Calculated properties

[PET-OMat-S (machine-learned potential)] Ru2Ni (I4/mmm): unit cell volume (Z = 2) = 77.52 Å³
[SOGGA] Pd6AgZn2 (Fmmm): volume of the unit cell = 512.8 Å³, number of atoms in the cell = 36, volume per atom = 14.25 Å³
[r²SCAN] tetragonal Au3PdMo7V (P42mc): conventional cell volume (24 atoms) = 376.8 Å³, volume per atom = 15.70 Å³
[PBE] cubic PtV2 (Fm-3m): cell volume V (12 atoms) = 211.6 Å³
[r²SCAN+U] monoclinic Co4AcO8 (C2/m): volume of the conventional unit cell = 321.1 Å³, number of atoms in the cell = 26
[r²SCAN] monoclinic RbB3N2H12 (P21/c): volume of the conventional unit cell = 679.7 Å³, number of formula units Z = 4
[PBEsol] monoclinic ordered Mg0.4Zn0.4Cd0.2S0.4Te0.6 (Cm): volume of the unit cell (20 atoms) = 541.2 Å³, volume per atom = 27.06 Å³
[HSE06] monoclinic AuCsTeSe2 (C2/c): cell volume V (Z = 4) = 744.9 Å³
[PBEsol] monoclinic Co3MgO4 (P2/m): unit cell volume = 71.53 Å³, number of formula units Z = 1
[PBEsol] VNbO4 (Cmmm): volume of the conventional unit cell (Z = 2) = 129.3 Å³
[PBEsol] cubic Al3Cu8Ti4Hf (Pm-3m): conventional cell volume (16 atoms) = 220.5 Å³
[r²SCAN] tetragonal Sn6Fe4Ca (I-42m): unit cell volume (Z = 2) = 449.7 Å³
[r²SCAN] orthorhombic Ru27La8CaSi17C (Amm2): unit cell volume = 1773 Å³, number of formula units Z = 2
[PBEsol] trigonal Zn2TlKAs2 (P-3m1): volume of the conventional unit cell = 150.3 Å³, number of formula units Z = 1
[r²SCAN] orthorhombic BiLi3 (Cmcm): conventional cell volume (16 atoms) = 333.7 Å³, volume per atom = 20.86 Å³
[HISS] monoclinic AuAgY2S4 (Pm): volume of the conventional unit cell = 188.4 Å³, number of atoms in the cell = 8, volume per atom = 23.55 Å³